First-principles data

Formula; Space group; Functional; Result
RuP4; C2/c, #15; r²SCAN+rVV10; magnetic moment 0.00 μB/formula unit
Mg5In; P4/mmm, #123; DFT (r2SCAN); total spin moment 0.00 μB per formula unit